First-principles data

MoP2O7 (C2)
functional: r2SCAN+U
spacing between the uppermost valence band and the next one of like spin: 0.27 eV

MgAlVS4 (Imma)
functional: DFT (r2SCAN)
spacing between the uppermost valence band and the next one of like spin: 0.00 eV